ZrCl₄ [P2/c] by r2SCAN+rVV10 and r2SCAN → hole Frohlich coupling 4.76, hole polaron binding 157 meV, mean longitudinal polar phonon 31 meV
CuZn₂F₈ [P1̄] by hybrid DFT (HSE06) → theoretical band gap 1.55 eV
CdInAsS [R3m], O on the As site by hybrid DFT (HSE06) → transition level above valence band (+1/0) 0.91 eV, transition level below conduction band (+1/0) 0.00 eV
C16H30CrO4P2 [P-1] by r2SCAN+rVV10 → electron density of states mass 8.5 m_e, effective density of conduction states at 300 K 6.3e+20 per cm³, distance to the next conduction band 0.03 eV, hole density of states mass 19 m_e, effective density of valence states at 300 K 2.1e+21 per cm³, distance to the next valence band 0.00 eV
Cu₃O₂F₂ [P2₁/c] by DFT (r2SCAN) → formation energy -1.19 eV per atom
NiCo₃Cr₈S₁₆ [R3m] by DFT (r2SCAN) → mean Bader basin volume (Ni) 13.1 Å³, mean Bader basin volume (Co) 13.0 Å³, mean Bader basin volume (Cr) 9.5 Å³, mean Bader basin volume (S) 22.3 Å³
In₃BiTe [P2₁/m], (101̄)-oriented surface, top layer In, then In and Bi by r2SCAN+rVV10 → surface energy 0.34 J/m²
alpha-SmB₃O₆ by DFT (r2SCAN) → electron Frohlich coupling 5.29, electron polaron binding 417 meV, hole Frohlich coupling 4.63, hole polaron binding 356 meV, mean longitudinal polar phonon 72 meV
Zr2Mg3Ge [Pmm2] by MACE-MPA-0 (machine-learned potential) → formation energy -0.05 eV per atom
Cs(NH3)NH2 [Pnma] by DFT (r2SCAN) → mean Bader basin volume (Cs) 35.7 Å³, mean Bader basin volume (N) 19.3 Å³, mean Bader basin volume (H) 4.5 Å³
ordered Ga₀.₈Al₀.₂P [R3m] by DD-r2SCANH → theoretical band gap 2.39 eV
YPdGa [P6̄m2] by DFT (r2SCAN) → nearest neighbours (Pd–Ga) 2.54 Å, nearest neighbours (Y–Ga) 3.12 Å
Lu₂Zr₂O₇ [C2/m] by hybrid DFT (HSE06) → electronic permittivity 3.40, refractive index 1.84, birefringence 0.057, reflectance below the gap 0.088, electronic polarisability 18.4 Å³ per formula unit
LaAlO₃ [Imma] by DFT (r2SCAN) → energy given off in reacting with ice 0.12 eV per molecule, mass that the first step takes up from ice 16.8 %
Ag7Te2Se2 [Cm] by DFT (r2SCAN) → mean Bader basin volume (Ag) 21.1 Å³, mean Bader basin volume (Te) 32.1 Å³, mean Bader basin volume (Se) 26.6 Å³
Zr₂Pt₂AlSb [I4̄2d], mobile holes (h⁺) by HSE06 with spin–orbit coupling → Seebeck coefficient at 600 K (doping 1e+18 per cm³) 694 μV/K, Seebeck coefficient at 600 K (doping 1e+19 per cm³) 495 μV/K, Seebeck coefficient at 600 K (doping 1e+20 per cm³) 299 μV/K, Seebeck coefficient at 600 K (doping 1e+21 per cm³) 120 μV/K